Computed values

KYbSiS4 (space group P21) by HSE06, corrected for spin-orbit coupling → formation energy -1.5 eV/atom
Pt on AlN(000-1) by r²SCAN with HSE06 band edges (remark: this method failed its lab check) → electron injection barrier 3.54 eV, hole injection barrier 2.06 eV; vs measured: Pt on AlN: Schottky barrier for electrons 0.9 eV (film, 293 K, apparent barrier, ideality factor 5.5, Si-doped n-type, 2 nm GaN cap, forward I-V)
CsGaSe3 (space group P21/c, No. 14), point defect I_{Se}, 4e (0.5, 0.67, 0.69) by DD-RSH-CAM → (+/-) thermodynamic transition level above the valence band edge 1.78 eV, (+/-) thermodynamic transition level below the conduction band edge 1.76 eV
Si3H10Cl2N2O4 (space group P-1) by rVV10 (remark: without LO-TO splitting) → top zone-centre optical mode 3369 cm-1
Mg2AuGaS4 (space group I-42m, No. 121) by PET-MAD-S 1.6 (machine-learned potential) (remark: without LO-TO splitting) → top zone-centre optical mode 354 cm-1
amorphous indium-oxygen (40 at.% In and 60 at.% O), vanadium at the In position, ⟨…⟩ over sites by hybrid DFT (HSE06) (remark: this method missed its lab check; a learned potential made the glass) → vertical charge transition level above the VBM, charge +1 to +2 0.57 eV, vertical CTL (+1 → +2) depth from the CBM 1.55 eV, vertical charge transition level above the VBM, charge 0 to +1 1.18 eV, vertical CTL (0 → +1) depth from the CBM 0.94 eV
V3Si on AlSb(001) by DFT (r2SCAN) → interface energy E_int 1.53 J/m^2
Sr4AlSn8 (space group Pmm2) by DFT (r2SCAN) → ρ × λ (worst axis) 133 ×10⁻¹⁶ Ω m²